With LAK, we obtain for W6Si3C2N (P2, monoclinic) (remark: doubtful: it includes the strain energy of another functional's geometry) an energy of mixing from W2SiN and W2SiC in the Pmm2 structure of -13.76 meV/atom.